Calculated properties

With r²SCAN+U, we obtain for copper manganese oxide (Cu₂MnO₄) (space group Fddd) an energy of formation of -1.10 eV per atom.

With r²SCAN+rVV10 with HSE06 band edges, we obtain for a film of K(110) on ZnSiO₃(010) (remark: this method failed a lab check: a barrier's change between two metals on one substrate) an electron barrier of 1.01 eV and a hole barrier of 4.54 eV.

Calculations on Rb₂NbBr₂I₄ (space group C2/m) (+1.5% axial strain along [100] at fixed cross-section) with r²SCAN yield a density of states within about 0.2 eV of the Fermi level of 1.031 states/eV per atom.

Calculations on a NiAl contact to InAlAs₂(110) with r²SCAN with HSE06 band edges (remark: this method failed a lab check: a barrier's change between two contacts on one III–V crystal; this method failed a lab check: a barrier's change between two nitrides or other such compounds on Si or Ge) yield an electron barrier of 0.36 eV and a hole barrier of 1.00 eV.

With r²SCAN, we obtain for intermetallic Ti₃Rh₂Pd (space group P4/mmm) a density of 8.369 g/cm³, a mean distance to the nearest neighbour of 2.689 Å, a lattice constant a of 2.935 Å, a lattice constant c of 10.50 Å and a mean distance from the Rh site to its 12 nearest neighbours of 2.765 Å.

Calculations on Ca4YTe5 (space group I4/mmm) with r²SCAN+rVV10 yield an interband ε2 (3 eV) of 3.0 and an interband ε2 (5 eV) of 7.8.

With r²SCAN+U shifted to the HSE06 gap, we obtain for strontium uranium tantalum oxide (SrUTaO₆) (space group P3̄1c) a refractive index at 589 nm (across c) of 2.06 and a refractive index at 589 nm (along c) of 1.86.

With r²SCAN+rVV10, we obtain for barium platinum antimonide (BaPtSb) (space group I4₁md) an energy of formation of -1.07 eV per atom.

With GGA-PBEsol, we obtain for iridium(III) oxide (Ir₂O₃) (space group R3̄c) a lowest optical phonon at the zone centre (negative if imaginary) of 150.0 cm⁻¹.

With r²SCAN, we obtain for Cr4Ru (space group I4/m) (+2% biaxial strain in the (001) plane, other dimensions held) a density of states within about 0.2 eV of the Fermi level of 1.121 states/eV per atom, an energy relative to the unstrained cell of 19.09 meV/atom and a mean in-plane stress, positive in tension of 12.20 GPa.

With r²SCAN, we obtain for calcium lanthanum titanium oxide (CaLa₂TiO₆) (space group R3̄) a mean electron mass of 2.60 electron masses.

Calculations on C₄H₂₁NO₆ (space group P2₁/m) (at 1 GPa) with DD-r²SCANH yield a calculated smallest direct gap of 8.929 eV.

Calculations on palladium nickel boride (PdNi₂B) (space group Cmcm) with GGA-PBEsol yield a reflectance at 589 nm of 63.93 %, a refractive index at 589 nm of 2.162, an extinction coefficient at 589 nm of 3.739, a refractive index at 193 nm of 1.534 and an extinction coefficient at 193 nm of 1.775.

With r²SCAN, we obtain for intermetallic MgAg₃ZnAl (space group Cmcm) a colour CIELAB (L*) of 87, a colour CIELAB (a*) of 1, a colour CIELAB (b*) of 2 and a colour CIELAB (C*) of 2.

Calculations on Ti₃GeC (space group Pnma) with r²SCAN yield a calculated band gap of 0.00 eV.

Calculations on sodium niobium boride (NaNbB₄) (space group P6/mmm) with r²SCAN yield a mean Bader charge (Na) of 0.81 e, a mean Bader charge (Nb) of 1.54 e and a mean Bader charge (B) of -0.59 e.